Computed values

compound, symmetry, system, functional, result
rubidium lithium lead oxide (Rb2Li14Pb3O14), #71, "substitutional Ce impurity at the Pb site, Wyckoff 4i, at 0 0 0.23 in direct coordinates", r²SCAN with HSE06 band edges, (+1/0) thermodynamic transition level above the valence band edge 0.79 eV; (+1/0) thermodynamic transition level below the conduction band edge 2.64 eV
AgIn2PSe2, I-4m2, "P on Se's site, in the growth that favours it most", r²SCAN+rVV10 with HSE06 band edges, ΔE_f(q = +1) with the Fermi energy at the VBM 1.24 eV; ΔE_f(q = 0) with the Fermi energy at the VBM 0.78 eV; ΔE_f(q = -1) with the Fermi energy at the VBM 1.45 eV
KMn(PO4)2, #2, -, r²SCAN+U shifted to the HSE06 gap, direct-transition absorption onset at α = 10 × 10⁴ cm⁻¹ 1.24 eV; η_max of an ideal 0.5 μm thick solar cell (direct transitions only) 28.9 %
MgPdPtCu, #216, -, r²SCAN, K_0 153 GPa
C8H5MnO3, #14, -, r²SCAN+rVV10, n(Mn 3d) per atom summed over filled states 5.9; centre of gravity of the occupied Mn 3d states with respect to the top of the valence band -1.35 eV; n(H 1s) per atom summed over filled states 0.7; centre of gravity of the occupied H 1s states with respect to the top of the valence band -6.35 eV; n(C 2p) per atom summed over filled states 2.6; centre of gravity of the occupied C 2p states with respect to the top of the valence band -4.90 eV
Sc3GaO6 (21-34) surface, #148, "top layer Sc2O3, then Sc2Ga2O6, from the bulk band edges", r²SCAN, surface EA 1.4 eV
ScHfRuAl, #99, -, r²SCAN, EFG V_zz (Sc) -0.06 ×10²¹ V/m²; EFG asymmetry (Sc) 0.00; Sc quadrupolar coupling magnitude 0.325 MHz; max. NQR freq. (Sc) 0.070 MHz; EFG V_zz (Hf) 5.33 ×10²¹ V/m²; EFG asymmetry (Hf) 0.00
CdZnO2, #115, -, HSE06, calculated direct band gap 1.456 eV